DFT results

| Crystal | Symmetry | Case | lab value | Functional | Remark | Orientation-averaged phonon thermal conductivity at T = 300 K from r²SCAN+U Boltzmann transport calculations [W m-1 K-1] | Lattice thermal conductivity along the least conductive direction at 300 K (r2SCAN+U) [W m-1 K-1] | r2SCAN+U anisotropy ratio (max/min) of the lattice thermal conductivity at 300 K |
|---|---|---|---|---|---|---|---|---|
| CuO | P4/mbm | temperature: 300 | CuO (C2/c): thermal conductivity 17.7 W/(m K) (ceramic, 311 K, bulk density 6.76 g/cm3) | Boltzmann equation in r²SCAN+U | without scattering by spins | 37.57 | 25.87 | 2.4 |